Simulation summary

Q: What does PBEsol+DMFT give for ZrNiSi (P-62m)?
A: The electronic specific heat coefficient Cel/T is 4.791 mJ/(mol K²).

Q: What does PBEsol+DMFT give for cobalt monoboride (CoB) (Cmcm)?
A: The electronic specific heat coefficient Cel/T is 1.974 mJ/(mol K²).
Experimentally, CoB (Pnma) has a Sommerfeld coefficient of 0.66 mJ/(mol K²).